With r2SCAN+U, we obtain for Li₆Mn₅SbO₁₂ (space group C2) an E_above_hull of 57 meV atom⁻¹, a density ρ of 4.18 g cm⁻³ and a formation energy E_f calculated with spin–orbit coupling (SOC) of -2.060 eV/atom.

With LDA, we obtain for the zinc tin chloride ZnSnCl₆ (space group R3̄) a lowest q = 0 optical phonon frequency ν_opt (minus sign if imaginary) of 71.17 cm⁻¹.

Calculations on Nb₄B₂GeSe (space group P6̄m2) with MACE-MPA-0 (machine-learned potential) yield a volume per atom of 14.9 A^3/atom.

Calculations on the sodium thallium tin bromide NaTl₂SnBr₅ (space group Cmc2₁) with r2SCAN+rVV10 yield a number of 6s electrons per thallium atom in filled states of 2.0, an occupied Tl 6s band center relative to the valence band maximum of -4.15 eV, a number of 6p electrons per thallium atom in filled states of 0.8, a number of 5s electrons per tin atom in filled states of 2.0, an occupied Sn 5s band center relative to the valence band maximum of -5.31 eV and a number of 5p electrons per tin atom in filled states of 1.5.

Calculations on Zr₂GeN (space group P6₃/mmc) (rich: N) with r2SCAN yield a γ (most stable face and termination, N-rich limit) of 1.40 J/m^2.

With r2SCAN, we obtain for the Ge 3d core level of wurtzite-stannite Cu2CdGeS4 (space group Pmn21) (reference: germanium, in space group 227) a binding energy below the valence band edge of 30.53 eV, a XPS chemical shift of 1.17 eV, a ΔBE (initial-state contribution) of 1.01 eV and a screening contribution to the core-level shift of 0.16 eV.

With PBEsol, we obtain for La4AsTe3 (space group Cmmm) a formation energy from the elements of -1.62 eV/atom.

With PBEsol, we obtain for Ca2MnS3 (space group C2/m) (at 2 GPa) (remark: doubtful) a mh* (harmonic average over directions) of 0.954 mₑ.

With WC, we obtain for intermetallic RhSn₂ (space group I4/mcm) (+2% biaxial strain in the (001) plane) an electronic density of states near the Fermi level (within about 0.2 eV) of 0.406 states/eV per atom.

With r2SCAN, we obtain for intermetallic Y₂Pd₃AgGa₄ (space group P4̄m2) (remark: metallic, and in good metals electrons carry most of the heat) a Pugh's ductility index (B/G) of 5.92, a vl of 4.16 km s⁻¹, a sound velocity vT (shear mode) of 1.54 km s⁻¹, a vm of 1.75 km s⁻¹, a θD of 197 K and a glass limit of κ_lat of 0.57 W m⁻¹ K⁻¹.

Calculations on substitutional rhodium on the silicon site (site 1 of 2) in beta-B₃Si (1 in 8) with r2SCAN+rVV10 yield a total magnetization of the cell of 1 μ_B and a largest single-site spin moment (m_max) of 0.387 μ_B.

Calculations on the rhodium antimonide Rh₅Sb (space group Cmmm) with r2SCAN yield a width of the photon-energy range with hyperbolic dispersion of 0.00 eV and a mean imaginary dielectric constant ε₂ due to interband transitions at wavelengths of 800 to 2500 nm of 75.

With r2SCAN, we obtain for intermetallic La₆GaSn (space group P4/mmm) an Im ε_inter at ħω = 3 eV of 11 and an Im ε_inter at ħω = 5 eV of 6.6.

Calculations on ordered YMo₀.₅W₀.₅O₄ (space group C2) with OFR2 (remark: doubtful: it includes the strain energy of another functional's geometry) yield a formation energy from the elements of -2.80 eV/atom.

With r2SCAN+rVV10, we obtain for K3HoBi2Se6 (space group C2/m) (remark: 4f levels left out) a computed smallest valence-to-conduction band separation at the same k-point of 2.27 eV.

With r2SCAN and HSE06, we obtain for the barium silver zinc fluoride BaAgZnF₆ (space group C2) a C44 of 26.1 GPa, a C55 of 26.8 GPa, a C66 of 3.3 GPa, a C15 of 8.0 GPa, a C25 of -11.1 GPa and a C35 of 1.1 GPa.

With r2SCAN, we obtain for Ba(NO2)2·H2O (space group P65) an average electron effective mass of 5.10 mₑ.

With r2SCAN, we obtain for HoBi₂O₄Cl (space group P4/mmm) a maximum phonon wavenumber of 596 cm⁻¹, a centroid of the phonon DOS of 261 cm⁻¹, a Debye temperature θD from the average phonon frequency of 500 K, a largest phonon band gap of 0 cm⁻¹, a zero-point energy (ZPE) of 48.5 meV atom⁻¹ and a specific heat capacity at constant volume cV (T = 298 K) of 0.249 J g⁻¹ K⁻¹.

With r2SCAN, we obtain for the lanthanum zinc titanium oxide La₂ZnTi₃O₁₀ (space group I4̄m2) a Pugh's ductility index (B/G) of 2.08, a vl of 6.75 km s⁻¹, a sound velocity vT (shear mode) of 3.65 km s⁻¹, a vm of 4.08 km s⁻¹, a θD of 526 K and a glass limit of κ_lat of 1.5 W m⁻¹ K⁻¹.

Calculations on the sodium gold telluride Na₃AuTe₂ (space group R3̄c) with HSE06 yield a computed bandgap of 2.77 eV.

Calculations on the cesium bismuth oxide CsBiO₂ (space group C2/c) (at 300 K) with r2SCAN yield a phonon thermal conductivity along the a axis of 1.3 W m⁻¹ K⁻¹, a LTC along the b-axis of 0.58 W m⁻¹ K⁻¹ and a κph ∥ c of 2.3 W m⁻¹ K⁻¹.

With HSE06, we obtain for ordered Cd₀.₅Mg₀.₅S₀.₅Te₀.₅ (space group Pmm2) a formation energy from the elements of -0.95 eV/atom.

With r2SCAN, we obtain for BaSr₂MgSi₂O₈ (space group P3̄m1) an average electron effective mass of 0.43 mₑ.

Calculations on Ba6Sc2W3O18 (space group R-3m) (at 300 K) with r2SCAN yield a phononic part of the thermal conductivity of 3.4 W m⁻¹ K⁻¹, an isotope-pure lattice thermal conductivity (LTC) of 3.4 W m⁻¹ K⁻¹, a κ_lat (grain size 100 nm) of 2.6 W m⁻¹ K⁻¹, a lattice thermal diffusivity of 1.4 mm²/s, a volumetric heat capacity at constant volume of 2.37 MJ/(m³ K) and a heat-capacity-weighted anharmonic linewidth-to-frequency ratio in percent of 2.1.

Calculations on the cesium tungsten phosphide Cs₆WP₄ (space group P6₃mc) with r2SCAN+rVV10 shifted to the HSE06 gap yield a refractive index extrapolated to infinite wavelength of 2.45, a clamped-ion dielectric permittivity ε(∞) of 5.99, a refractive index n (λ = 589 nm) of 2.93, a long-wavelength birefringence of 0.030, a Δn(589 nm) of 0.331 and a direct optical absorption onset E_onset at 1 μm⁻¹ of 1.62 eV.

Calculations on the scandium bismuth sulfide Sc₄BiS₂ (space group Cmcm) with r2SCAN yield an rms displacement of S along the a axis at 298 K of 0.078 Å, an rms vibrational amplitude of S in the b direction at 298 K of 0.080 Å and a r.m.s. amplitude of thermal vibration of S along the c-axis at T = 298 K of 0.079 Å.

With r2SCAN+rVV10, we obtain for Y₅SiSe₅ (space group C2/m) an incompressibility of 67 GPa.

Calculations on intermetallic Ca₃Ru₂Zn₉ (space group Immm) with r2SCAN yield a principal EFG component Vzz at the Ru site of 1.36 ×10²¹ V/m², an asymmetry parameter η of the Ru EFG tensor of 0.24, an abs(CQ) for Ru of 15.2 MHz and a highest Ru NQR frequency of 4.50 MHz.

With r2SCAN+rVV10, we obtain for La₇NBr₁₂ (space group R3̄) a number of 4p electrons per bromine atom in filled states of 5.3 and an occupied Br 4p band centre relative to EF of -4.78 eV.

With r2SCAN with HSE06 band edges, we obtain for Li vacancy in KLi4NbO5 (space group P-1) (site 2i at 0.16 -0.0 0.38) (remark: further charges may be stable) an emission FWHM at 300 K for electron capture in charge state 0 of 0.76 eV.

Calculations on intermetallic ScZr₄Cd (space group Cmmm) with r2SCAN (remark: doubtful: it relaxed to a cell whose proportions differ from the given one's by over 8%) yield a computed bandgap of 0.00 eV.

With r2SCAN shifted to the HSE06 gap, we obtain for the lutetium copper sulfide LuCu₃S₃ (space group R3̄) a computed absorption onset relative to the band gap of 0.19 eV, a direct optical absorption onset E_onset at 10 μm⁻¹ of 3.17 eV, a direct absorption coefficient at 589 nm of 0.00 per μm and a η_max of an ideal 0.5 μm thick solar cell (direct transitions only) of 9.7 %.